With r2SCAN meta-GGA, we obtain for monoclinic BaHfO<sub>6</sub>SrZr (#4) a strongest infrared line wavenumber of 200 cm-1, an infrared intensity I<sub>IR</sub> of the strongest IR-active phonon of 1663 km/mol, a sum of infrared (IR) band intensities of 12329 km/mol and a max. polar LO freq. of 810 cm-1.

Calculations on monoclinic potassium octahydrotriborate (#11) with r2SCAN meta-GGA yield a splitting of the top two valence bands of 0.14 eV.

With DFT (PBEsol), we obtain for tetragonal NiPt<sub>2</sub>Ta (#139) a lowest zone-center optical phonon frequency (negative if imaginary) of 121.1 cm-1.

With DFT (PBEsol), we obtain for hexagonal Ag<sub>4</sub>AlGaPd<sub>2</sub> (#187) a N(E) within ~0.2 eV of E<sub>F</sub> of 0.393 states/eV per atom, a G<sub>VRH</sub> of 29.37 GPa, a Hill Young's modulus E<sub>H</sub> of 81.52 GPa, an elastic stiffness constant C<sub>11</sub> of 171.4 GPa, an elastic stiffness constant C<sub>12</sub> of 120.2 GPa and an elastic stiffness constant C<sub>13</sub> of 85.02 GPa.

Calculations on rhombohedral ordered Cr<sub>2</sub>Se<sub>1.5</sub>S<sub>1.5</sub> (#146) (evaluated at temperature T = 600 K) with r2SCAN meta-GGA yield a wavenumber below which modes carry 50% of the heat in a polycrystal with 100 nm grains of 73 cm-1 and a wavenumber below which modes carry 90% of the heat in a polycrystal with 100 nm grains of 139 cm-1.

Calculations on the (112) surface plane of tetragonal H<sub>8</sub>Li<sub>3</sub>N<sub>4</sub>Na (#82) (NaLiH-terminated, with H beneath and, on the other side, LiH-terminated, with LiH and NH<sub>2</sub> beneath) with r2SCAN meta-GGA yield a mean E<sub>surf</sub> of 0.23 J m-2 and a mean tensile surface stress τ (in-plane average) of -0.1 N/m.

With r2SCAN meta-GGA, we obtain for KVO2(SO4)·3H2O (P21) a shear elastic modulus of 19.9 GPa, a Young's modulus E of 50.2 GPa, a Poisson coefficient of 0.26, a volumetric mass density of 2.41 g/cm^3, a B of 30.5 GPa and a universal anisotropic index of 1.7.

With r2SCAN meta-GGA, we obtain for MnIrPd6 (Fm-3m) a bare Drude plasma energy of 5.20 eV, a lowest principal unscreened plasma frequency of 5.04 eV, a lowest plasmon excitation energy of 21.10 eV, a plasmonic quality factor −ε<sub>1</sub>/ε<sub>2</sub> at 633 nm of 0.88, a solar absorptance α<sub>s</sub> (opaque) of 25 % and a daylight transmittance of a 10 nm film of 26 %.